Calculated properties

In2Ag5Ba (space group Immm, No. 71) / r2SCAN / formation energy -0.16 eV/atom
zinc-blende ZnO / r2SCAN / formation energy -1.62 eV/atom; vs measured: ZnO (P63mc): formation enthalpy = -83.17 kcal/mol (powder, 298 K, inactive, BET 0.5 m2/g)
AlZnCu2Te4 (space group I-42m, No. 121) / r2SCAN+rVV10 / formation energy -0.34 eV/atom
Zr4CN3 (space group P-3m1, No. 164) / r2SCAN+SOC / formation energy -1.64 eV/atom
Sn7GeO16 (space group Immm, No. 71) / r2SCAN / formation energy -1.84 eV/atom
GaTaO4 (space group Pbcn) / r2SCAN / formation energy -2.67 eV/atom
V5GeSi2 (space group I4/mcm, No. 140) / r2SCAN / formation energy -0.53 eV/atom
Cs3KSb2O5 (space group Cm) / r2SCAN+rVV10 / formation energy -1.69 eV/atom